GeB3 (Imma) by r²SCAN+SOC → undoped Seebeck coefficient with scattering by density of states (900 K) -884 μV/K
Sr3GeN3 (R-3, rhombohedral) by HSE06+SOC → undoped Seebeck coefficient with scattering by density of states (600 K) -508 μV/K, undoped Seebeck coefficient with scattering by density of states (900 K) -371 μV/K
PrPt3B (P4mm, tetragonal) by r²SCAN+SOC (remark: The undoped crystal's own electrons and holes change the coefficient by 10 μV/K or more up to 10²¹ per cm³ at 300 K, up to 10²¹ at 600 K and up to 10²¹ at 900 K, and the second set's often at heavier doping and lower temperature too. Those values, of which some even have their sign reversed, hang on the overlap, and on giving electrons and holes the same relaxation time. r2SCAN can close a real gap. In the DFT code and without spin-orbit coupling, HSE06 gives these bands no gap) → undoped Seebeck coefficient with scattering by density of states (300 K) 5 μV/K, undoped Seebeck coefficient with scattering by density of states (600 K) 8 μV/K, undoped Seebeck coefficient with scattering by density of states (900 K) 11 μV/K
Ba3(BO3)As (P63/mmc, hexagonal) by r²SCAN+SOC → undoped Seebeck coefficient with scattering by density of states (900 K) 342 μV/K
AgTeSe3 (C2/m, monoclinic) by HSE06+SOC → undoped Seebeck coefficient with scattering by density of states (300 K) -288 μV/K, undoped Seebeck coefficient with scattering by density of states (600 K) -171 μV/K, undoped Seebeck coefficient with scattering by density of states (900 K) -124 μV/K
Hf3Pd4As4 (Pm, monoclinic) by HSE06+SOC → undoped Seebeck coefficient with scattering by density of states (300 K) -1 μV/K, undoped Seebeck coefficient with scattering by density of states (600 K) 2 μV/K, undoped Seebeck coefficient with scattering by density of states (900 K) 3 μV/K